{"formula": "intermetallic Pt2Sn", "sg": "P6_3/mmc, hexagonal", "xc": "HSE", "unit cell volume [Å³]": 101.7, "number of formula units Z": 2, "volume per atom [Å³]": 16.94}
{"formula": "InGa2AlSe4", "sg": "P3m1", "xc": "PET-MAD-S 1.6+D3(BJ) (machine-learned potential)", "cell volume [Å³]": 408.7, "number of atoms in the cell": 16}
{"formula": "HfAgCu", "sg": "P4/mmm", "xc": "WC", "cell volume V (6 atoms) [Å³]": 97.07}
{"formula": "RbInTiF6", "sg": "Cm", "xc": "r2SCAN+U", "unit cell volume [Å³]": 298.6, "number of atoms in the cell": 18}
{"formula": "intermetallic Mo3Co3Ag2", "sg": "Pmm2, orthorhombic", "xc": "GGA-PBEsol", "unit cell volume [Å³]": 111.1, "number of atoms in the cell": 8}
{"formula": "HfZrSe6 (hafnium zirconium selenide)", "sg": "P-1, triclinic", "xc": "rVV10", "unit cell volume [Å³]": 393.7, "number of atoms in the cell": 16}
{"formula": "SnAg2AsSe4", "sg": "P1, triclinic", "xc": "r²SCAN", "unit cell volume (8 atoms) [Å³]": 187.4}
{"formula": "GeSb2S4", "sg": "R-3m", "xc": "r2SCAN+rVV10", "cell volume (hexagonal axes) [Å³]": 475.8, "number of atoms in the cell": 21, "volume per atom [Å³]": 22.66}